| Compound | Symmetry | Theory | Result |
|---|---|---|---|
| Cs2LiYF6 | Fm-3m | SevenNet-0 (machine-learned potential) | unit cell volume (40 atoms) 717.7 Å³ |
| CaCuMg14O16 | Pmmm | r2SCAN+U | cell volume V (Z = 1) 308.2 Å³ |
| X2-Sc2SiO5 | C2/c | DFT (r2SCAN) | unit-cell volume 750.1 Å³; number of formula units Z 8; volume per atom 11.72 Å³ |
| AuPt2Ba6 | #162 | PET-MAD-S 1.6 (machine-learned potential) | unit cell volume 411.3 Å³; number of atoms in the cell 9; volume per atom 45.70 Å³ |
| CdNa4O3 | #44 | r2SCAN+rVV10 | cell volume 237.0 Å³; number of atoms in the cell 16; volume per atom 14.81 Å³ |
| VTaO4 | #65 | DFT (PBE) | volume of the conventional unit cell 135.4 Å³; number of atoms in the cell 12; volume per atom 11.29 Å³ |
| Be3Zn2MgAs3H3 | #146 | SOGGA | cell volume (hexagonal axes) 441.3 Å³; number of formula units Z 3 |
| Sn2Ge2Te3Se | #8 | DFT (PBE) | unit cell volume 482.6 Å³; number of formula units Z 2; volume per atom 30.16 Å³ |
| GaMnICl4 | #12 | r2SCAN+U+rVV10 | volume of the conventional unit cell (28 atoms) 847.6 Å³; volume per atom 30.27 Å³ |
| InPd5Ge | #123 | optB88-vdW | unit cell volume (Z = 1) 115.7 Å³ |
| Bi4Ni4Zr3 | #121 | DFT (r2SCAN) | unit cell volume 470.8 Å³; number of atoms in the cell 22 |
| AlMn3Mg2S8 | #12 | DFT (r2SCAN) | cell volume V 537.9 Å³; number of atoms in the cell 28 |